Calculated properties

Crystal  Symmetry  Theory  Result
Ta2O5  Cmmm  PBEsol  conventional cell volume (14 atoms) 192.8 Å³
LuNiSiN  P4/nmm, no. 129  PBEsol  conventional cell volume 102.3 Å³; number of formula units Z 2
BiSbSe2Te  R3m  rev-vdW-DF2  conventional cell volume (hexagonal axes, Z = 3) 446.8 Å³
TlSrBr₃  Cmcm, no. 63  r2SCAN+rVV10  conventional cell volume 691.8 Å³; number of formula units Z 4; volume per atom 34.59 Å³
Hf₈AlGa₃N₄  R3̄m, no. 166  r2SCAN  conventional cell volume (hexagonal axes) 737.6 Å³; number of formula units Z 3
MgSnN2  P3m1  WC  conventional cell volume 57.77 Å³; number of atoms in the cell 4
LaTiSnO6  I-4  r2SCAN  conventional cell volume 244.1 Å³; number of formula units Z 2
Sc₂MnAlO₆  R3, no. 146  r2SCAN  conventional cell volume (hexagonal axes, 30 atoms) 310.8 Å³
CsRb₂Br₃  P3̄m1, no. 164  PBEsol  conventional cell volume (Z = 1) 253.3 Å³
BiInS₃  Cmc2₁, no. 36  r2SCAN+D3(BJ)  conventional cell volume 533.6 Å³; number of formula units Z 4; volume per atom 26.68 Å³
Mn₂IrCo₂PdGa₂  P4̄m2, no. 115  PET-OMat-S (machine-learned potential)  conventional cell volume 105.2 Å³; number of formula units Z 1
TiNbCN  P4/mmm, no. 123  PBE  conventional cell volume (Z = 1) 41.96 Å³